At the rev-vdW-DF2 level, Hf5SnN8 in F-43m shows a volume of the conventional unit cell (Z = 4) of 740.0 Å³.